First-principles data

Ba$_2$NiAs$_2$ (Pbam) was studied in r²SCAN, where its ρ equals 5.33 g cm⁻³, its formation energy with respect to competing phases equals 106 meV per atom and its E$_{coh}$ equals 3.86 eV atom⁻¹.
Within rVV10, a two-dimensional (2D) nanosheet of NbTi$_2$SnS$_8$ (C2) (1 layer) is found to have a cleavage energy E$_{cl}$ of 0.40 J/m².
Within HSE06, Heusler MgNi$_2$In (Fm$\bar{3}$m) is found to have a softest optical mode frequency at q = 0 (negative if unstable) of 132.3 1/cm.
RhZn (Pm-3m) (pair: Rh Zn) was studied in a learned potential, where its minimum ΔE$_{swap}$ for one atom pair (MLIP energies and geometries, no DFT relaxation) equals 1.23 eV and its ΔE of the lowest-energy other atomic arrangement vs. the reference crystal by machine-learning force field (minimal cells, or any cell if clearly more stable than the reference, MLFF-relaxed and not DFT-relaxed) equals 76 meV per atom.
Within r²SCAN, CaCu$_4$As$_2$ (R$\bar{3}$m) is found to have an imaginary dielectric function ε$_2$ (interband only) at 0.5 eV of 14, an imaginary dielectric function ε$_2$ (interband only) at 0.75 eV of 4.5, an imaginary dielectric function ε$_2$ (interband only) at 1 eV of 2.5, an imaginary dielectric function ε$_2$ (interband only) at 1.25 eV of 3.7, an imaginary dielectric function ε$_2$ (interband only) at 1.5 eV of 12 and an imaginary dielectric function ε$_2$ (interband only) at 2 eV of 21.
Within HSE06, SrAgScTe$_3$ (Cmcm) is found to have a calculated energy gap of 1.08 eV.
Ag2Te (P-3m1) was studied in r2SCAN+rVV10, where its DOS at E$_F$ with SOC equals 0.003 per eV per atom.
LaRhAu (Pmma) was studied in r²SCAN, where its average QTAIM charge of La equals 1.63 e, its average QTAIM charge of Rh equals -0.84 e and its average QTAIM charge of Au equals -0.79 e.
Hole-type charge carriers in KNaSe (Pnma) was studied in HSE06 with spin–orbit coupling, where its Seebeck coefficient α for a doping density of 1e+18/cm³ at 300 K equals 591 uV/K, its Seebeck coefficient α for a doping density of 1e+19/cm³ at 300 K equals 395 uV/K, its Seebeck coefficient α for a doping density of 1e+20/cm³ at 300 K equals 216 uV/K and its Seebeck coefficient α for a doping density of 1e+21/cm³ at 300 K equals 76 uV/K.
Pr2Cu2O5 (Pbam) was studied in r²SCAN, where its heat capacity per unit mass at constant volume and 298 K equals 0.382 J/g·K.
KNaTaCl6 (P-31c) was studied in HSE06, where its largest absolute integrated magnetization in any Ta atomic sphere equals 0.56 μB.
Within r²SCAN, NbCo$_2$Al$_3$ (P4/mmm) is found to have an elastic stiffness constant C$_{11}$ of 307 GPa, an elastic stiffness constant C$_{12}$ of 91.7 GPa, an elastic stiffness constant C$_{13}$ of 111 GPa, an elastic stiffness constant C$_{33}$ of 256 GPa, an elastic stiffness constant C$_{44}$ of 141 GPa and an elastic stiffness constant C$_{66}$ of 101 GPa.